First-principles data

[DFT (r2SCAN)] monoclinic YLi2RbF6 [P21/m]: unit cell volume (Z = 2) = 274.2 Å³, volume per atom = 13.71 Å³
[DFT (PBE)] NaCu3HfS4 [P-43m]: unit cell volume = 193.0 Å³, number of atoms in the cell = 9
[EAM (force field)] hexagonal AgCo [P-6m2]: unit cell volume (2 atoms) = 28.56 Å³, volume per atom = 14.28 Å³
[PW91] Ni2GeSi [Pmm2]: unit cell volume = 50.46 Å³, number of formula units Z = 1, volume per atom = 12.62 Å³
[r2SCAN+rVV10] TaZr2S6 [P-3m1]: unit cell volume = 194.7 Å³, number of atoms in the cell = 9
[DFT (PBE)] cubic Laves phase Ir2La: unit cell volume = 463.1 Å³, number of formula units Z = 8
[DFT (r2SCAN)] CrB-type RuTh: unit cell volume (8 atoms) = 178.5 Å³
[DFT (r2SCAN)] orthorhombic HfMgSrO4 [Pmc21]: unit cell volume = 345.8 Å³, number of formula units Z = 4
[DFT (r2SCAN)] tetragonal Co5Ge2Sb [I4/mcm]: unit cell volume = 415.4 Å³, number of formula units Z = 4, volume per atom = 12.98 Å³
[DFT (PBEsol)] cubic tetrairon nitride [P-43m]: unit cell volume (Z = 1) = 52.46 Å³
[DFT (PBEsol)] orthorhombic ordered CdS0.75Se0.25 [Pmn21]: unit cell volume = 410.0 Å³, number of atoms in the cell = 16, volume per atom = 25.63 Å³
[rVV10] monoclinic Mo2W2Te3S3Se2 [Pm] (remark: doubtful: it relaxed to a cell whose proportions differ from the given one's by over 8%): unit cell volume = 267.8 Å³, number of formula units Z = 1, volume per atom = 22.31 Å³
[DFT (PBEsol)] orthorhombic silver indium sulfide [Pna21]: unit cell volume = 381.8 Å³, number of atoms in the cell = 16
[DFT (r2SCAN)] hexagonal Mg7TmB16 [P6/mmm]: unit cell volume (24 atoms) = 235.9 Å³
[r2SCAN+rVV10] trigonal Cu4Y3ErGe4 [P-3m1]: unit cell volume = 226.2 Å³, number of formula units Z = 1
[DFT-LDA] hexagonal ReSTe [P63mc]: unit cell volume = 116.6 Å³, number of atoms in the cell = 6
[rev-vdW-DF2] monoclinic AlB2N3 [C2/m]: unit cell volume = 249.4 Å³, number of atoms in the cell = 24, volume per atom = 10.39 Å³
[r2SCAN+U] orthorhombic nickel trifluoride [P212121]: unit cell volume (Z = 4) = 163.4 Å³
[DFT (r2SCAN)] tetragonal Co2GdGe2 [I4/mmm]: unit cell volume = 157.2 Å³, number of formula units Z = 2, volume per atom = 15.72 Å³
[PET-OMAD-S (machine-learned potential)] rhombohedral AlZnSbTe [R3m]: unit cell volume (hexagonal axes, Z = 3) = 342.8 Å³
[hybrid DFT (HSE06)] rhombohedral CdPt2Ba [R-3m]: unit cell volume (hexagonal axes, 12 atoms) = 312.8 Å³
[DFT (r2SCAN)] hexagonal Rh6Sn3B2Bi2 [P-62m]: unit cell volume (13 atoms) = 227.0 Å³
[PET-OMat-S+D3(BJ) (machine-learned potential)] Al2TeSe [R3m]: unit cell volume (hexagonal axes, 12 atoms) = 328.4 Å³
[PBEsol+D3(BJ)] BaCdSbF [P4/nmm]: unit cell volume = 191.3 Å³, number of formula units Z = 2, volume per atom = 23.91 Å³